Calculated properties

scandium monochloride (ScCl) (R-3m), isolated sheet, 3L
functional: r²SCAN+D3(BJ)
cleaving energy: 0.27 J/m²

HgAu2Se2 (C2/m)
functional: r²SCAN+rVV10
mean Hg Bader volume: 24.4 Å³
mean Au Bader volume: 27.6 Å³
mean Se Bader volume: 24.8 Å³

AgSb (P2_1/m)
functional: HSE06
density of electronic states g(E) within roughly 0.2 eV on either side of the Fermi level: 0.331 states/eV per atom
mean carrier speed at the Fermi energy: 10.40 10⁵ m/s

Ta10W (C2/m), (100) surface plane, 17.5 Å thick
functional: HSE12s
work function Φ: 3.56 eV

CaPb2Te3 (Immm)
functional: HSE06
atomic volume: 34.1 Å³ per atom

Hf2VSi2Ge (Cmmm), lattice parameters set to Ti2VSi2Ge values
functional: HSE06
density of electronic states g(E) within roughly 0.2 eV on either side of the Fermi level: 0.378 states/eV per atom

BaCuUS4 (P2_1/m)
functional: HSE06
calculated energy band gap: 0.68 eV

Ca3Pd7Cu2 (R-3m)
functional: r2SCAN
bare Drude plasma energy: 3.49 eV
minimum unscreened plasma energy over polarizations: 2.86 eV
lowest volume plasmon energy E_p: 8.44 eV
plasmonic quality factor −ε_1/ε_2 at 633 nm: 0.41
solar absorptivity of the opaque material: 39 %
visible light transmission (VLT) through a 10 nm film: 27 %

PtTc on amorphous Al2O3
functional: r2SCAN
remark: a learned potential made the glass; this method failed a lab check: effective work function on HfO₂
effective work function: 4.95 eV

BaPd (Cmcm)
functional: r2SCAN
NN Pd–Pd separation: 2.85 Å
distance between the nearest barium and palladium atoms: 3.30 Å

AgNiAuF6 (P-31c)
functional: r²SCAN+U
rms vibrational amplitude of silver along a single axis at T = 298 K: 0.116 Å
rms vibrational amplitude of nickel along a single axis at T = 298 K: 0.113 Å
rms vibrational amplitude of gold along a single axis at T = 298 K: 0.111 Å
rms vibrational amplitude of fluorine along a single axis at T = 298 K: 0.144 Å

4H-SiC (P63mc), Ga on C's site, site 2b at 1/3 2/3 0.44
functional: HSE06
(+1/+2) charge transition level above the VBM: 0.60 eV
(+1/+2) charge transition level below the CBM: 2.54 eV
(0/+1) charge transition level above the VBM: 1.21 eV
(0/+1) charge transition level below the CBM: 1.93 eV
(−1/0) charge transition level above the VBM: 1.67 eV
(−1/0) charge transition level below the CBM: 1.47 eV
experiment: SiC (4H, P63mc): defect level above the valence band 0.27 eV (for Ga, acceptor), defect level above the valence band 290 meV (for Ga, shallow acceptor)